With r²SCAN, we obtain for NbLu2LiO6 in P21/c a unit cell volume (Z = 2) of 231.2 Å³ and a volume per atom of 11.56 Å³.
Calculations on YZrPSe in R3m with r²SCAN yield a volume of the conventional unit cell (hexagonal axes) of 257.9 Å³, a number of formula units Z of 3 and a volume per atom of 21.49 Å³.
With r²SCAN, we obtain for Ni9Fe2Sb in P4/mmm a volume of the conventional unit cell (Z = 1) of 137.5 Å³.
With PBEsol, we obtain for SZO in P4mm a unit cell volume of 70.49 Å³ and a number of formula units Z of 1.
Calculations on RhY3Si3 in C2/m with r²SCAN yield a unit cell volume (Z = 4) of 567.0 Å³.
With r²SCAN, we obtain for Zr2FePd in P4/mmm a volume of the conventional unit cell (Z = 1) of 70.48 Å³ and a volume per atom of 17.62 Å³.
With r²SCAN, we obtain for Pt2IrV in Ama2 a volume of the conventional unit cell of 229.8 Å³ and a number of atoms in the cell of 16.
With r²SCAN, we obtain for Pd2Ag6Au in P42/mnm a conventional cell volume of 300.4 Å³ and a number of formula units Z of 2.
With PBEsol, we obtain for B2 CuSc a cell volume V of 33.10 Å³, a number of atoms in the cell of 2 and a volume per atom of 16.55 Å³.
Calculations on Cr2NbC2N in Amm2 with MACE-MPA-0 (machine-learned potential) yield a conventional cell volume of 111.0 Å³, a number of formula units Z of 2 and a volume per atom of 9.253 Å³.
With PBEsol, we obtain for Cu5AgPt4 in P4/mmm a unit-cell volume (10 atoms) of 134.0 Å³ and a volume per atom of 13.40 Å³.
With SevenNet-l3i5 (machine-learned potential), we obtain for BiAgO2 in P4mm a unit cell volume (4 atoms) of 66.63 Å³.
With LDA, we obtain for BiSbSeTe2 in Cm a unit cell volume (10 atoms) of 301.3 Å³.
Calculations on germanium in P63/mmc with r²SCAN yield a conventional cell volume (4 atoms) of 75.29 Å³.
With rev-vdW-DF2, we obtain for CaGe2 in I4/mmm a unit cell volume of 145.5 Å³ and a number of formula units Z of 2.
Calculations on NaCl-type hafnium monocarbide with SCAN yield a unit cell volume (Z = 4) of 98.24 Å³ and a volume per atom of 12.28 Å³.
With PBE, we obtain for IrV in Pmma a volume of the conventional unit cell of 55.72 Å³ and a number of formula units Z of 2.
With r²SCAN, we obtain for ZnCdSSe in R3m a cell volume V (hexagonal axes) of 287.9 Å³ and a number of formula units Z of 3.
Calculations on Pr2Pt2Te in R-3m with r2SCAN+rVV10 yield a unit cell volume (hexagonal axes) of 407.6 Å³ and a number of atoms in the cell of 15.
With SevenNet-0 (machine-learned potential), we obtain for PbHgCu2SeTe3 in Cm a volume of the unit cell (16 atoms) of 500.8 Å³.
Calculations on ReMoO6 in Amm2 with rev-vdW-DF2 yield a unit cell volume (16 atoms) of 200.1 Å³.
With PET-OMat-S (machine-learned potential), we obtain for Co5GeSi4 in P4/m a conventional cell volume of 111.6 Å³, a number of formula units Z of 1 and a volume per atom of 11.16 Å³.
With r2SCAN+D3(BJ), we obtain for MgAgGaSe3 in Cm a unit cell volume of 299.8 Å³ and a number of formula units Z of 2.
With MACE-MPA-0 (machine-learned potential), we obtain for WIrO5 in Amm2 a unit cell volume (14 atoms) of 191.5 Å³.
With r2SCAN+rVV10, we obtain for Li7Ga3C18 in P3m1 a cell volume V (56 atoms) of 564.5 Å³.
Calculations on cuprite copper(I) oxide with PBE yield a unit cell volume of 80.53 Å³, a number of atoms in the cell of 6 and a volume per atom of 13.42 Å³.
Calculations on fcc rhodium metal with SCAN+rVV10 yield a conventional cell volume of 53.75 Å³ and a number of atoms in the cell of 4.
With PBE, we obtain for GaMn3C in R-3m a unit cell volume (hexagonal axes, Z = 3) of 168.3 Å³.
With r²SCAN, we obtain for Sn2PbSe3 in Immm a unit cell volume (Z = 2) of 335.6 Å³.
Calculations on CuAgBaO2 in C2/c with MACE-MPA-0 (machine-learned potential) yield a volume of the conventional unit cell (Z = 4) of 365.4 Å³.
With LDA, we obtain for CoIr2Nb in P4/mmm a unit cell volume of 53.82 Å³ and a number of atoms in the cell of 4.
Calculations on In2NiSb3 in P3 with r2SCAN+rVV10 yield a conventional cell volume (72 atoms) of 2043 Å³.